| Compound | Symmetry | Theory | Result | experiment |
|---|---|---|---|---|
| RbScW2O8 | P-3m1 | r²SCAN | density ρ 4.68 g/cc; energy above the lowest-energy combination of other phases 6 meV atom⁻¹; cohesive energy 6.31 eV per atom | - |
| Be2LiPt | F-43m | r²SCAN | density ρ 8.69 g/cc; cohesive energy 4.07 eV per atom; electronic density of states at the Fermi level N(EF) 0.272 per eV per atom | - |
| C2KO6Yb | R-3 | r²SCAN | density ρ 4.02 g/cc; energy above the lowest-energy combination of other phases 8 meV atom⁻¹; cohesive energy 5.70 eV per atom | - |
| AgBa2I2O2 | I4/mmm | r2SCAN+rVV10 | density ρ 6.07 g/cc; energy above the lowest-energy combination of other phases 70 meV atom⁻¹; cohesive energy 4.22 eV per atom; electronic density of states at the Fermi level N(EF) 0.13 per eV per atom | - |
| Ag2AlLi | Fm-3m | GGA-PBE | density ρ 6.50 g/cc; energy above the lowest-energy combination of other phases -89 meV atom⁻¹; cohesive energy 2.78 eV per atom; electronic density of states at the Fermi level N(EF) 0.28 per eV per atom | - |
| N3TaZr | P63mc | r²SCAN | density ρ 8.24 g/cc; cohesive energy 6.99 eV per atom; electronic density of states at the Fermi level N(EF) 0.117 per eV per atom | - |
| BrCl2CuRb | I4/mcm | r2SCAN+rVV10 | density ρ 3.95 g/cc; energy above the lowest-energy combination of other phases 5 meV atom⁻¹; cohesive energy 3.13 eV per atom; electronic density of states at the Fermi level N(EF) 0.15 per eV per atom | - |
| HfRh2Zn | Fm-3m | r²SCAN | density ρ 12.37 g/cc; cohesive energy 5.58 eV per atom; electronic density of states at the Fermi level N(EF) 0.148 per eV per atom | - |
| MgMnNi4 | F-43m | r²SCAN | density ρ 7.01 g/cc; cohesive energy 4.08 eV per atom; electronic density of states at the Fermi level N(EF) 0.733 per eV per atom | - |
| C3Hf2Ta | P-3m1 | GGA-PBEsol | density ρ 13.52 g/cc; avg. NN distance rNN 2.260 angstrom; lattice constant a 3.212 angstrom; lattice constant c 7.887 angstrom; mean bond length between the Hf site and its 6 nearest neighbours 2.292 angstrom | - |
| CsF6Nb | Fm-3m | GGA-PBE | density ρ 2.30 g/cc; energy above the lowest-energy combination of other phases -200 meV atom⁻¹; cohesive energy 5.03 eV per atom | - |
| Gd3NiSi2 | Pnma | r²SCAN | density ρ 7.25 g/cc; energy above the lowest-energy combination of other phases -29 meV atom⁻¹; cohesive energy 5.10 eV per atom; electronic density of states at the Fermi level N(EF) 0.45 per eV per atom | density 7.27 g/cm³ (X-ray density, X-ray diffraction) |